Simulation summary

Crystal & Space group & Method & Highest piezoelectric harvester figure of merit [GPa] \\
\hline
TlMnAs3S6 & #159 & r2SCAN and PBEsol+U & 0.14 \\